Formula & Space group & Method & Result \\
\hline
Fe2NiPd6 & Fmmm & r²SCAN + spin-orbit coupling & orbital moment μ_L of Ni for spins parallel to the c axis 0.058 μ_B; orbital moment of Ni for a-axis magnetisation 0.055 μ_B \\
Y2Co2Sn & Cmmm & r²SCAN + spin-orbit coupling & orbital moment of Co for a-axis magnetisation 0.070 μ_B; orbital moment μ_L of Co for spins parallel to the c axis 0.065 μ_B \\
TiTaFeRu & P4mm & r²SCAN + spin-orbit coupling & orbital moment μ_L of Ti for spins parallel to the c axis -0.004 μ_B; orbital moment μ_L of Ta for spins parallel to the c axis -0.009 μ_B; orbital moment μ_L of Fe for spins parallel to the c axis 0.041 μ_B; orbital moment μ_L of Ru for spins parallel to the c axis 0.001 μ_B \\
Mn8N & I4/mmm & r²SCAN + spin-orbit coupling & orbital moment μ_L of N for spins parallel to the c axis -0.002 μ_B; orbital moment of N for a-axis magnetisation 0.001 μ_B \\
VMoTe4 & P-6m2 & r²SCAN + spin-orbit coupling & orbital moment μ_L of V for spins parallel to the c axis -0.012 μ_B; orbital moment of V for a-axis magnetisation 0.018 μ_B \\
Co3Pd3Pt2 & Cmmm & r²SCAN + spin-orbit coupling & Pt orbital moment for magnetization along the b axis 0.112 μ_B; orbital moment of Pt for a-axis magnetisation 0.111 μ_B \\
Ca2NiIr & R3m & r²SCAN + spin-orbit coupling & orbital moment of Ni for a-axis magnetisation 0.000 μ_B \\
MnNiCuGa & F-43m & r²SCAN + spin-orbit coupling & orbital moment of Mn for a-axis magnetisation 0.009 μ_B; orbital moment of Ni for a-axis magnetisation 0.020 μ_B; orbital moment of Cu for a-axis magnetisation 0.005 μ_B \\
NiTa3S6 & P6_322 & r²SCAN + spin-orbit coupling & orbital moment μ_L of Ni for spins parallel to the c axis 0.064 μ_B; orbital moment of Ni for a-axis magnetisation 0.060 μ_B \\
CoRhSb2 & P-3m1 & r²SCAN + spin-orbit coupling & orbital moment of Rh for a-axis magnetisation 0.010 μ_B \\
V2Rh3Cu & Cmmm & r²SCAN + spin-orbit coupling & orbital moment μ_L of V for spins parallel to the c axis -0.004 μ_B; V orbital moment for magnetization along the b axis -0.004 μ_B \\
Fe2CuGa & P4/mmm & r²SCAN + spin-orbit coupling & orbital moment μ_L of Cu for spins parallel to the c axis 0.002 μ_B; orbital moment of Cu for a-axis magnetisation 0.003 μ_B \\
TiCrMn & Imma & r²SCAN + spin-orbit coupling & orbital moment of Ti for a-axis magnetisation -0.003 μ_B; orbital moment of Cr for a-axis magnetisation -0.005 μ_B \\
CrN & I41md & r²SCAN + spin-orbit coupling & orbital moment of Cr for a-axis magnetisation -0.010 μ_B \\
Ti4NbCo & C2/m & r²SCAN + spin-orbit coupling & Co orbital moment for magnetization along the b axis 0.046 μ_B \\
MnNi2Au & P4/mmm & r²SCAN + spin-orbit coupling & orbital moment μ_L of Ni for spins parallel to the c axis 0.039 μ_B; orbital moment μ_L of Au for spins parallel to the c axis 0.040 μ_B; orbital moment of Au for a-axis magnetisation 0.044 μ_B \\
HfCoNiGa & F-43m & r²SCAN + spin-orbit coupling & orbital moment of Hf for a-axis magnetisation -0.003 μ_B; orbital moment of Co for a-axis magnetisation 0.058 μ_B; orbital moment of Ni for a-axis magnetisation 0.042 μ_B \\
PdAlCrO6 & P4_2nm & r²SCAN + spin-orbit coupling & orbital moment μ_L of Cr for spins parallel to the c axis -0.025 μ_B; orbital moment of Cr for a-axis magnetisation -0.021 μ_B \\
Tl2VBr4Cl2 & C2/m & r²SCAN + spin-orbit coupling & orbital moment of V with magnetisation in the [0.21 1 −0.59] direction -0.042 μ_B; orbital moment of V with magnetisation in the [−0.50 0.70 1] direction -0.044 μ_B \\
AgZn2MnS4 & I-42m & r²SCAN + spin-orbit coupling & orbital moment μ_L of Ag for spins parallel to the c axis 0.008 μ_B; orbital moment of Ag for a-axis magnetisation 0.018 μ_B \\
TiCr3Ni12 & P4/mmm & r²SCAN + spin-orbit coupling & orbital moment μ_L of Ti for spins parallel to the c axis -0.003 μ_B; orbital moment of Ti for a-axis magnetisation -0.004 μ_B \\
Ti4MnBi2 & I4/mcm & r²SCAN + spin-orbit coupling & orbital moment μ_L of Ti for spins parallel to the c axis -0.014 μ_B; orbital moment μ_L of Mn for spins parallel to the c axis 0.015 μ_B; orbital moment of Ti for a-axis magnetisation -0.015 μ_B \\
VFe6Rh & P4/mmm & r²SCAN + spin-orbit coupling & orbital moment μ_L of V for spins parallel to the c axis -0.029 μ_B; orbital moment of V for a-axis magnetisation -0.030 μ_B \\
Hf5NbMn6 & Immm & r²SCAN + spin-orbit coupling & Nb orbital moment for magnetization along the b axis -0.020 μ_B; orbital moment of Nb for a-axis magnetisation -0.023 μ_B \\
AgMn(IO3)4 & P-1 & r²SCAN + spin-orbit coupling & orbital moment of Mn with magnetisation in the [0.55 1 −0.90] direction -0.024 μ_B \\
ZnMnO3 & C2/m & r²SCAN + spin-orbit coupling & orbital moment of Mn with magnetisation in the [1 0 0.13] direction -0.015 μ_B \\
CoNi2InC & P4/mmm & r²SCAN + spin-orbit coupling & orbital moment μ_L of Co for spins parallel to the c axis 0.061 μ_B; orbital moment of C for a-axis magnetisation 0.003 μ_B \\
CsLiVCl6 & P312 & r²SCAN + spin-orbit coupling & orbital moment μ_L of V for spins parallel to the c axis -0.008 μ_B; orbital magnetic moment of vanadium with spins along [1 −1 0] -0.030 μ_B \\
Mn2RuSi & F-43m & r²SCAN + spin-orbit coupling & orbital magnetic moment of ruthenium with spins along [1 −1 1] -0.003 μ_B \\
CoCrO3 & R-3 & r²SCAN + spin-orbit coupling & orbital moment μ_L of Cr for spins parallel to the c axis -0.018 μ_B; orbital moment of Cr for a-axis magnetisation -0.020 μ_B \\
FeNiRh2 & I-4m2 & r²SCAN + spin-orbit coupling & orbital moment μ_L of Ni for spins parallel to the c axis 0.045 μ_B \\
CrCoAs & Pnma & r²SCAN + spin-orbit coupling & orbital moment μ_L of Co for spins parallel to the c axis 0.033 μ_B \\